DFT results

* tetragonal AgAl<sub>3</sub>As<sub>2</sub>Te<sub>2</sub> [P-4m2]: DFT (r2SCAN) conventional cell volume 212.7 Å³, number of atoms in the cell 8, volume per atom 26.59 Å³
* LiAgNb2N3F3 [C2]: DFT-PBE conventional cell volume 268.8 Å³, number of formula units Z 2, volume per atom 13.44 Å³